Simulation summary

r2SCAN+rVV10 with HSE06 band edges gives a samarium dopant on a silver site in InAgTeS (Cc) (remark: further charges may be stable; 4f levels left out) a (2+/0) level relative to the valence band maximum of 0.97 eV and a (2+/0) level's depth below the conduction band minimum of 0.18 eV. r2SCAN+U gives Cr$_{4}$CuO$_{12}$ (C2) a Pugh ratio (K/G) of 1.98, a longitudinal sound velocity of 4.20 km s⁻¹, a transverse sound velocity of 2.31 km s⁻¹, an average acoustic velocity of 2.57 km s⁻¹, a Debye temp. of 320 K and a κ$_{min}$ of 0.86 W m⁻¹ K⁻¹. DFT (r2SCAN) predicts that AlPt$_{2}$MgSr (I$\bar{4}$m2) has an elastic stiffness constant C$_{11}$ of 122 GPa, an elastic stiffness constant C$_{12}$ of 61.8 GPa, an elastic stiffness constant C$_{13}$ of 78.3 GPa, an elastic stiffness constant C$_{33}$ of 140 GPa, an elastic stiffness constant C$_{44}$ of 34.2 GPa and an elastic stiffness constant C$_{66}$ of 33.2 GPa. DFT (r2SCAN) predicts that TiPdZn (P63/mmc) has an unscreened intraband plasma energy of 3.66 eV, a lowest bare plasma energy over all polarisations of 3.34 eV, a lowest plasmon energy of 12.50 eV, a plasmonic FOM (−Re ε/Im ε) at 633 nm of 0.26, an absorptance averaged over the solar spectrum in the opaque limit of 39 % and a daylight transmission at 10 nm thickness of 19 %. DFT (PBEsol) predicts that SrPtSi3 (I4mm) (remark: without LO-TO splitting) has a highest Γ-point phonon frequency of 371 1/cm. PET-OMAD-S (machine-learned potential) gives Cu$_{3}$NaSSe (P3m1) an elastic stiffness constant C$_{44}$ of 11.83 GPa, a ν (Hill average) of 0.274, a polycrystalline P-wave velocity of 2.832 km s⁻¹, an aggregate shear-wave velocity V$_{S}$ of 1.579 km s⁻¹ and a Debye temperature from elastic wave velocities of 189.8 K. Measurements on unstrained SnO2 (P42/mnm) find a band gap of 3.6 eV (bulk). r2SCAN+rVV10 gives rutile stannic oxide (P4$_{2}$/mnm) (+3% shear strain between [100] and [001]) a computed smallest direct gap of 1.754 eV. r2SCAN+U gives NbTiO$_{2}$ (R$\bar{3}$m) a maximum local magnetic moment of 0.29 Bohr magnetons, a magnetization of 0.10 T, a spin polarization ratio at the Fermi energy (absolute value) of 6 % and a lowest energy among non-FM spin configurations, referenced to FM of 13 meV per magnetic atom. DFT (r2SCAN) predicts that the (10-11) surface of AcAu4Zn6 (P-6m2) has an E$_{surf}$ of 1.05 J/m2. r2SCAN+U predicts that Cu$_{2}$Ba$_{2}$P$_{2}$Te$_{2}$O$_{13}$ (C2/c) has a computed E$_{g}$^dir of 2.40 eV and a computed fundamental gap including spin–orbit effects of 2.29 eV. DFT (r2SCAN) predicts that KAsO$_{2}$ (potassium arsenite) (Pbcm) (at 300 K) has a 100 × F$_{cubic}$/F$_{harmonic}$ at classical thermal displacements of 18, a Γ$_{4ph}$ as a percentage of Γ$_{total}$ for heat-carrying phonons of 22 and a Wigner coherence term as a percentage of total κ$_{L}$ of 12. DFT (r2SCAN) gives AlCu$_{2}$Pt$_{3}$ (Cmmm) an elastic stiffness constant C$_{44}$ of 99.0 GPa, an elastic stiffness constant C$_{55}$ of 102 GPa and an elastic stiffness constant C$_{66}$ of 107 GPa. DFT (r2SCAN) gives Pt$_{3}$CoZr$_{4}$Ge$_{4}$ (Pm) a D(E) averaged from about 0.4 eV below to about 0.4 eV above E$_{F}$ of 0.486 states/eV per atom. r2SCAN+rVV10 predicts that the (001) surface of SnS2O6F2 (P21/c) (ending in O over F) has an onset of empty surface states below the bulk CB edge of 0.49 eV and a half the trace of the surface stress tensor (tensile positive) of 0.0 N/m. r2SCAN shifted to the HSE06 gap predicts that KSF$_{5}$ (Pnma) has a refractive index n (λ → ∞) of 1.50, an ion-clamped dielectric constant of 2.26, an index of refraction n for 589 nm light of 1.51, a Δn(λ → ∞) of 0.120, an optical birefringence at 589 nm of 0.127 and an Abbe's number of 57. DFT (r2SCAN) predicts that ThH2S (Pmmn) has an electron effective mass for density of states calculations of 1.0 m_e, an effective DOS N$_{c}$ (T = 300 K) of 2.7e+19 cm^-3, an energy difference between the first and second conduction bands of 0.20 eV, a m$_{h}$ of 0.64 m_e, a m$_{h}$* (DOS) of 1.2 m_e and an effective valence band density of states (300 K) of 3.5e+19 cm^-3.